DFT results

When Cs2WOBr5 (space group I4mm, tetragonal) is calculated with PBEsol (remark: doubtful: a missing or small moment may come from starting with too little spin, or none), the unit cell volume (Z = 2) is 584.2 Å³.
When Ag7As (space group Fm-3m, cubic) is calculated with r²SCAN, the unit cell volume (32 atoms) is 559.7 Å³.
When CdHe2SnF6 (space group Fm-3m, cubic) is calculated with HSE06, the unit cell volume (40 atoms) is 593.2 Å³ and the volume per atom is 14.83 Å³.
We ran PET-OMAD-S+D3(BJ) (machine-learned potential) on tin carbide (SnC) (space group P42/mnm, tetragonal) and found that its unit cell volume (8 atoms) is 131.2 Å³.
We ran r²SCAN+rVV10 on Rb2MgSiS4 (space group Fddd, orthorhombic) and found that its unit cell volume is 1788 Å³ and its number of formula units Z is 8.
When MoNi3As3 (space group Amm2) is calculated with r²SCAN+rVV10, the unit cell volume is 1959 Å³ and the number of atoms in the cell is 140.
When TiRuNi3Ga3 (space group Amm2, orthorhombic) is calculated with PBEsol, the unit cell volume (16 atoms) is 201.0 Å³.
When Zn4S2SeTe (space group R3m, rhombohedral) is calculated with MACE-MPA-0 (machine-learned potential), the unit cell volume (hexagonal axes) is 456.4 Å³, the number of atoms in the cell is 24 and the volume per atom is 19.02 Å³.
We ran r²SCAN on SnF3 (space group I4/mmm) and found that its unit cell volume (Z = 4) is 235.7 Å³.
We ran r²SCAN on ScCo2B2 (space group I4/mmm, tetragonal) and found that its unit cell volume is 101.0 Å³ and its number of atoms in the cell is 10.
When NdFe4Sb12 skutterudite is calculated with r²SCAN, the unit cell volume is 772.1 Å³ and the number of atoms in the cell is 34.
When Pb8Fe3F24 (space group P-1, triclinic) is calculated with r²SCAN+U, the unit cell volume (Z = 1) is 510.3 Å³.
When SrCaS4 (space group P2/c, monoclinic) is calculated with HSEsol, the unit cell volume is 287.5 Å³ and the number of atoms in the cell is 12.
When manganese tungstate (MnWO4) (space group P2/c, monoclinic) is calculated with MS2, the unit cell volume (12 atoms) is 136.0 Å³.
We ran PET-MAD-S 1.6 (machine-learned potential) on Ru2Al3 (space group I4/mmm) and found that its unit cell volume (10 atoms) is 135.8 Å³ and its volume per atom is 13.58 Å³.
When Y6PdPtAg4 (space group I4/mmm) is calculated with MACE-MPA-0 (machine-learned potential), the unit cell volume is 561.8 Å³ and the number of formula units Z is 2.